Calculated properties

DFT-r2SCAN gives the (101) surface of La5CuTi2O7S5 (Pnma) (ending in Cu over O) an outer atoms move out from slab middle (Cu) of -0.60 Å.
DFT-HSE06 predicts that ZrSeS (Pmn21) has a calculated layer band gap of 1.48 eV.
HSE06+SOC gives electrons in the conduction band of alpha-HIO₃ a Seebeck coefficient at 900 K (doping 1e+18 per cm³) of -684 μV/K, a Seebeck coefficient at 900 K (doping 1e+19 per cm³) of -486 μV/K, a Seebeck coefficient at 900 K (doping 1e+20 per cm³) of -291 μV/K and a Seebeck coefficient at 900 K (doping 1e+21 per cm³) of -123 μV/K.
DFT-r2SCAN predicts that the Ge(111)/Sc₅Pb₃ interface has an interface energy of -0.79 J/m².
DFT-r2SCAN gives orthorhombic Ag₄Ga (Fdd2) a field gradient Vzz (Ga) of 3.06 ×10²¹ V/m², a field gradient's asymmetry (Ga) of 0.38, a quadrupole coupling size (Ga) of 12.7 MHz and a highest NQR line (Ga) of 6.48 MHz.
r2SCAN+rVV10 shifted to the HSE06 gap predicts that triclinic C₇H₈Cl₃N₄ORe (P1̄) has a calculated onset above band gap of 0.05 eV, an onset of direct absorption at 10 per μm of 4.25 eV, a direct absorption at 589 nm of 0.00 per μm and an efficiency of an ideal solar cell 0.5 μm thick by direct absorption of 5.2 %.
r2SCAN+rVV10 predicts that tetragonal Ag₂CuSbTe₄ (I4̄2m) has a states at Fermi level with spin-orbit coupling of 0.27 per eV per atom.
DFT-r2SCAN gives rhombohedral Ca₂NF (R3̄m) an electron density of states mass of 0.49 m_e, an effective density of conduction states at 300 K of 8.5e+18 per cm³, a distance to the next conduction band of 2.53 eV, a hole mass of 6.3 m_e, a hole density of states mass of 31 m_e and an effective density of valence states at 300 K of 4.3e+21 per cm³.
DFT-r2SCAN predicts that Y2ScAuC (P4/mmm) has a net spin moment (with spin-orbit coupling) of 0.00 μB per formula unit.
DFT-r2SCAN gives rhombohedral ordered BaPt₃In₀.₅Al₀.₅ (R3̄m) a mean Bader charge (Ba) of 1.39 e, a mean Bader charge (Pt) of -0.93 e, a mean Bader charge (In) of 0.66 e and a mean Bader charge (Al) of 2.12 e.
r2SCAN+SOC predicts that monoclinic AuInS (P2₁/c) (remark: The undoped crystal's own electrons and holes change the coefficient by 10 μV/K or more up to 10¹⁸ per cm³ at 900 K, and the second set's often at heavier doping and lower temperature too. Those values hang on the gap, and on giving electrons and holes the same relaxation time. r2SCAN usually makes a gap too narrow. HSE06 gives these bands a gap of 1.37 eV) has a undoped Seebeck coefficient (600 K) of -33 μV/K and a undoped Seebeck coefficient (900 K) of -110 μV/K.
DFT-r2SCAN predicts that cubic Ti₆Sn₂C (Fm3̄m) has a calculated band gap of 0.00 eV.
DFT-r2SCAN predicts that orthorhombic BaCo₂SnN₂ (Cmmm) has a volume of 20.1 Å³ per atom.
r2SCAN with HSE06 band edges gives a Si-site vacancy in orthorhombic ZnSiAsP (I2₁2₁2₁) (remark: further charges may be stable) an emission width at 300 K (hole capture at charge -2) of 0.19 eV.
PET-OMAD-S (machine-learned potential) gives orthorhombic Hf₂Pd₃PtAu₂ (C222) a formation energy of -0.80 eV per atom.
DFT-r2SCAN gives Sc2Mo3Si4 (Pnma) a plasma frequency of 0.86 eV, a rms Fermi velocity of 1.36 ×10⁵ m/s, a resistivity times mean free path of 99.7 ×10⁻¹⁶ Ω m², a lowest plasma frequency of 0.70 eV, a highest plasma frequency of 1.04 eV and a resistivity times mean free path along best axis of 69.2 ×10⁻¹⁶ Ω m².
r2SCAN+rVV10 with HSE06 band edges gives 1L-MoSi₂N₄/Ir(111) (remark: this method failed a lab check: a barrier's change between two contacts, against spectra) an electron barrier of 1.191 eV and a hole barrier of 1.186 eV.
r2SCAN+rVV10 gives triclinic K₂PS₅ (P1̄) a nearest neighbours (P–S) of 2.00 Å, a nearest neighbours (S–S) of 2.02 Å and a nearest neighbours (K–S) of 3.16 Å.
r2SCAN+rVV10 gives monoclinic Cs₃SiS₃ (C2/m) an electrons per atom (filled shells, Cs 5p) of 6.0, a band centre from the valence band top (filled shells, Cs 5p) of -8.38 eV, an electrons per atom (filled shells, Si 3p) of 2.3, an electrons per atom (filled shells, S 3p) of 5.1 and a band centre from the valence band top (filled shells, S 3p) of -1.68 eV.
r2SCAN with HSE06 band edges gives Sc at the Mg position in alpha-MgSO₄ (at the allowed chemical potentials that minimize its formation energy) a formation energy with Fermi level at valence band top (charge +1) of -2.46 eV, a formation energy with Fermi level at valence band top (charge 0) of 2.93 eV, a formation energy with Fermi level at valence band top (charge -1) of 8.11 eV, a formation energy with Fermi level at valence band top (charge -2) of 16.04 eV and a formation energy with Fermi level at valence band top (charge -3) of 22.47 eV.
ωB97X gives trigonal TiSnPtS₆ (P3m1) (+0.8% isotropic strain within the (0001) plane) a calculated band gap of 5.21 eV.
DFT-r2SCAN predicts that monoclinic YAg₂F₆ (C2/m) has a gap slope with pressure of 15.1 meV/GPa, a calculated gap slope with log volume of -0.95 eV, a calculated least direct gap slope with log volume of -1.07 eV, a log moment slope with log volume of 0.04 and a hydrostatic bulk modulus of 62.9 GPa.
r2SCAN+rVV10 predicts that a hexagonal TaB₂(101̄2)/cubic PbSe(100) junction (remark: this method failed a lab check: work of separation) has a work of separation of 2.15 J/m².
r2SCAN+rVV10 with HSE06 band edges gives I-42d CuBS2(101) on Pca21 HfO2(100) a valence offset (film less substrate) of 3.21 eV and a conduction offset (film less substrate) of -0.10 eV.